r2SCAN+rVV10 gives PaBrCl3 (C2/m) an electrons per atom (filled shells, Pa 6d) of 2.1, an electrons per atom (filled shells, Pa 5f) of 1.8, a band centre from the valence band top (filled shells, Pa 5f) of -1.42 eV, an electrons per atom (filled shells, Br 4p) of 5.2, a band centre from the valence band top (filled shells, Br 4p) of -3.14 eV and an electrons per atom (filled shells, Cl 3p) of 5.2.

r2SCAN+U shifted to the HSE06 gap gives CoO8S2 (P1) a theoretical onset above band gap of 0.00 eV, an onset of direct absorption at 10 per μm of 1.56 eV, a direct absorption at 589 nm of 9.4 per μm and an efficiency of an ideal solar cell 0.5 μm thick by direct absorption of 32.7 %.